Simulation summary

r²SCAN run on hexagonal ScTi2B6 [P6/mmm] finished: electron occupation of the 3d subshell per scandium atom = 2.0, barycentre of the filled part of the Sc 3d band referenced to the Fermi energy = -3.02 eV, electron occupation of the 3d subshell per titanium atom = 2.8, barycentre of the filled part of the Ti 3d band referenced to the Fermi energy = -2.53 eV, electron occupation of the 2p subshell per boron atom = 2.6, barycentre of the filled part of the B 2p band referenced to the Fermi energy = -4.34 eV